Compound; Symmetry; System; Theory; Result
LiY6In5; Cmmm; -; r2SCAN; "electrons per atom (filled shells, Y 4d) 2.1; band centre from the Fermi level (filled shells, Y 4d) -1.76 eV; electrons per atom (filled shells, In 5s) 1.2; band centre from the Fermi level (filled shells, In 5s) -5.85 eV; electrons per atom (filled shells, In 5p) 2.4; band centre from the Fermi level (filled shells, In 5p) -1.97 eV"
SnGe5; #11; (010) facet, 4.1 Å film with H-terminated surfaces; r2SCAN; surface energy relative to the bulk and H2 molecules 0.319 J/m²
Na5CuN2; #139; +1% [001] uniaxial strain; mBEEF; "density of states within about 0.2 eV of the Fermi level 0.311 states/eV per atom; energy relative to the unstrained cell 0.560 meV/atom; uniaxial stress, positive in tension 1.179 GPa"
Zr5TaSb2; #15; -; PBEsol; density of states within about 0.4 eV of the Fermi level 0.826 states/eV per atom
Sm2Zn17; #166; -; r2SCAN; "reflectance (450 nm) 66 %; reflectance (550 nm) 58 %; reflectance (633 nm) 59 %; reflectance (650 nm) 59 %"
Sc4SiSe3; #139; -; phonons alone in r²SCAN, at 300 K; "mean free path of electrons at 300 K in r2SCAN, with any correction for spin-orbit coupling 7.6 nm; phonon-limited resistivity at 300 K in r2SCAN, with any correction for spin-orbit coupling 23.32 μΩ cm"
Co5RuAl6; Cmmm; -; r2SCAN; "field gradient Vzz (Ru) -1.11 ×10²¹ V/m²; field gradient's asymmetry (Ru) 0.51; quadrupole coupling size (Ru) 12.4 MHz; highest NQR line (Ru) 3.55 MHz"
Hf2Zn; #139; -; r2SCAN; computed band gap 0.00 eV